Simulation summary

compound, space group, system, method, remark, result, observed
monoclinic BaPb2O3, No. 15, -, LAK, doubtful: it includes the strain energy of another functional's geometry, E_form -1.93 eV per atom, -
monoclinic zirconia, -, tantalum–strontium complex (Ta_Zr–Sr_Zr), DFT-HSE06, the host may rearrange around Sr_Zr–Ta_Zr(+1), metastable E(0/+1) - E_VBM 1.20 eV; metastable E_CBM - E(0/+1) 4.01 eV, -
orthorhombic CsNpBr4, No. 63, -, r2SCAN+rVV10, -, computed direct band gap 1.93 eV, -
monoclinic BaCuPdF6, No. 5, -, DFT-r2SCAN, -, dE_g/dP -19.7 meV/GPa; computed change in band gap per unit volumetric strain 1.13 eV; computed slope of the minimum direct gap vs. ln(V/V0) 1.13 eV; d ln μ/d ln V of the magnetic moment μ 0.01; bulk modulus 57.3 GPa, -
F-43m GaN(100) on Fm-3m NaF(100), -, -, r2SCAN+rVV10, -, work of interfacial separation 0.926 J m⁻²; shortest interfacial contact distance 2.27 Å; interface dipole (ID) 2.56 eV, -
tetragonal Pd6BiTe, No. 123, -, DFT-r2SCAN, -, R at λ = 450 nm 59 %; R at λ = 550 nm 62 %; R at λ = 633 nm 64 %; R at λ = 650 nm 64 %, -
Na(111)/TiTe2(0001) interface, -, -, r2SCAN+rVV10, -, work of interfacial separation 0.988 J m⁻²; shortest interfacial contact distance 3.06 Å; interfacial contact potential -2.38 eV, -
cubic V3In, No. 223, -, PBEsol+SOC, -, computed E_gap 0.00 eV, "band gap 0 eV (A15, a metal, no gap)"
triclinic SrAg2GeSeS3, No. 1, -, DFT-r2SCAN, signs depend on the cell's orientation, piezoelectric coefficient d21 0.3 pC/N; piezoelectric coefficient d22 -4.4 pC/N; piezoelectric coefficient d23 4.5 pC/N; piezoelectric coefficient d24 -2.1 pC/N; piezoelectric coefficient d25 -2.4 pC/N; piezoelectric coefficient d26 0.0 pC/N, -
SrPd3CuB, P6/mmm, -, DFT-r2SCAN, -, unscreened intraband plasma energy 4.07 eV; lowest unscreened intraband plasma energy over electric-field directions 2.58 eV; lowest plasmon energy 8.05 eV; LSPR quality factor −ε′/ε″ (λ = 633 nm) 0.11; solar absorptivity of the opaque material 42 %; T_lum (film thickness 10 nm) 24 %, -
hexagonal CaMn6As4, No. 187, -, DFT-r2SCAN, -, d ln μ/d ln V of the magnetic moment μ 0.58; bulk modulus 65.2 GPa, -
tetragonal ZrV4Mn5, No. 123, -, DFT-r2SCAN, -, Zr 4d projected DOS at the Fermi level (states/eV per Zr atom) 0.74; V 3d projected DOS at the Fermi level (states/eV per V atom) 0.66; Mn 3d projected DOS at the Fermi level (states/eV per Mn atom) 0.36, -
orthorhombic BaCuCmSe3, No. 63, -, r2SCAN+rVV10, -, spacing between the uppermost valence band and the next one of like spin 0.00 eV, -
tetragonal K3BeH5, No. 140, -, r2SCAN+SOC, -, band gap Eg including spin-orbit coupling (r2SCAN) 4.35 eV, -
rhombohedral AgBi(SO4)2, No. 148, -, DFT-r2SCAN, -, principal component of the electric field gradient at the sulfur site -3.45 ×10²¹ V/m²; quadrupole asymmetry parameter for sulfur 0.00; size of the S NMR quadrupolar coupling CQ 5.79 MHz; highest S NQR frequency 2.89 MHz, -
rhombohedral ZnAlAsS, No. 160, "+3% biaxial strain in (10-10), no Poisson relaxation", DFT-HSE06, -, computed E_gap 1.90 eV, -
amorphous La2Si2O7, -, "interstitial H, mean over sites", DFT-HSE06, this method missed its lab check; a learned potential made the glass; only 3 of 6 sites gave a value, "vertical charge transition level above the VBM, charge 0 to +1 2.65 eV; Ec − E_vert(0→+1) 3.35 eV", -
orthorhombic Co3Ge2, No. 63, -, DFT-r2SCAN, -, unscreened plasma frequency 2.71 eV; Fermi velocity vF (rms) 2.69 ×10⁵ m/s; bulk resistivity × electron mean free path 19.7 ×10⁻¹⁶ Ω m²; lowest Drude plasma frequency 2.03 eV; maximum Drude plasma frequency 3.04 eV; resistivity scaling figure of merit ρλ for the best axis 15.8 ×10⁻¹⁶ Ω m², -
cubic NbPtIn, No. 216, -, DFT (LDA), -, hole effective mass (harmonic mean over directions) 0.169 m₀, -
V2OH2F2, C2/c, +1.2% shear strain between [010] and [001], DFT-HSE06, doubtful, hole effective mass (harmonic mean over directions) 4.363 m₀, -
NbTeO5, P1, -, r2SCAN shifted to the HSE06 gap, -, absorption threshold for vertical transitions at α = 1 μm⁻¹ 3.35 eV; computed absorption onset energy minus bandgap 0.00 eV; absorption threshold for vertical transitions at α = 10 μm⁻¹ 3.70 eV; optical absorption coefficient for vertical transitions at a wavelength of 589 nm 0.00 per μm; photovoltaic efficiency limit of a 0.5 μm film from direct optical transitions 1.9 %, -
orthorhombic CuInHfTe2Se, No. 63, -, r2SCAN+rVV10, -, size of the In NMR quadrupolar coupling CQ 45.8 MHz; highest In NQR frequency 7.63 MHz; principal component of the electric field gradient at the hafnium site -8.01 ×10²¹ V/m²; quadrupole asymmetry parameter for hafnium 0.09; size of the Hf NMR quadrupolar coupling CQ 653 MHz; highest Hf NQR frequency 140 MHz, -
tetragonal SrCo2V2O8 (strontium cobalt vanadate), No. 110, evaluated at temperature T = 300 K, r2SCAN+U, -, intragrain lattice thermal conductivity along a for a grain size of 100 nm 1.4 W/(m·K); κL along b in a single 100 nm grain 1.4 W/(m·K); κL ∥ c (within one 100 nm grain) 1.8 W/(m·K), -
rhombohedral SrCa2WO6, No. 146, -, DFT-r2SCAN, -, C11 203 GPa; C12 99.7 GPa; C13 70.3 GPa; C33 141 GPa; C44 47.3 GPa; C14 3.0 GPa, -
tetragonal Ba2SrIn, No. 99, -, DFT-r2SCAN, -, C11 28.1 GPa; C12 7.2 GPa; C13 8.2 GPa; C33 27.8 GPa; C44 9.1 GPa; C66 11.4 GPa, -
orthorhombic CuZnCr4S8, No. 22, "neutral copper-on-sulfur antisite defect (Cu_S) (next to 3 Cr and 1 Cu), supercell of 28 atoms", DFT-PBEsol, -, DOS near EF (about ±0.4 eV) 0.247 states/eV per atom; spin polarization around the Fermi energy 83.48 %; net spin magnetization integrated over the cell 22.97 Bohr magnetons; maximum spin magnetic moment on a single atom 2.705 Bohr magnetons, -
orthorhombic Sc3CuO, No. 63, -, DFT (LDA), doubtful: it includes the strain energy of another functional's geometry, E_form -1.52 eV per atom, -
orthorhombic Rb2Hg2Bi, No. 71, -, r2SCAN+rVV10, -, unscreened plasma frequency 3.75 eV; Fermi velocity vF (rms) 7.98 ×10⁵ m/s; bulk resistivity × electron mean free path 31.6 ×10⁻¹⁶ Ω m²; lowest Drude plasma frequency 0.42 eV; maximum Drude plasma frequency 4.73 eV; resistivity scaling figure of merit ρλ for the best axis 21.1 ×10⁻¹⁶ Ω m², -
Sr2ScTaS6, P21/c, electrons, r2SCAN+SOC, "The undoped crystal's own electrons and holes change the coefficient by 10 μV/K or more up to 10¹⁸ per cm³ at 900 K, and the second set's often at heavier doping and lower temperature too. Those values hang on the gap, and on giving electrons and holes the same relaxation time. r2SCAN usually makes a gap too narrow. HSE06 gives these bands a gap of 1.62 eV", Seebeck coefficient S at T = 600 K and doping concentration 1e+18 cm⁻³ -656 μV/K; Seebeck coefficient S at T = 600 K and doping concentration 1e+19 cm⁻³ -458 μV/K; Seebeck coefficient S at T = 600 K and doping concentration 1e+20 cm⁻³ -265 μV/K; Seebeck coefficient S at T = 600 K and doping concentration 1e+21 cm⁻³ -92 μV/K, -
monoclinic LaTa3O9, No. 11, "missing oxygen atom (v_O), at (0.08, 0.25, 0.99) on a 2e lattice site", DFT-HSE06, "further charges may be stable; By its imaginary polar vibration the perfect crystal would distort at 0 K, and these numbers are for the undistorted form", E(+1/+2) - E_VBM 4.65 eV; E_CBM - E(+1/+2) 0.00 eV; E(0/+1) - E_VBM 4.65 eV; E_CBM - E(0/+1) 0.00 eV, -
amorphous Al19.4Hf13.2Si4O63.4, -, -, r2SCAN+rVV10, a learned potential made the glass; this method failed its lab check; its conductivities tend to be low, κAF at 300 K 0.876 W/(m·K); thermal diffusivity at 300 K 0.366 mm²/s, -
tetragonal BaAu2AlGe, No. 129, -, DFT-r2SCAN, -, occupation n_5p per Ba atom 6.0; barycentre of the filled part of the Ba 5p band referenced to the Fermi energy -13.27 eV; occupation n_5d per Au atom 9.6; barycentre of the filled part of the Au 5d band referenced to the Fermi energy -4.97 eV; occupation n_3p per Al atom 2.4; barycentre of the filled part of the Al 3p band referenced to the Fermi energy -2.96 eV, -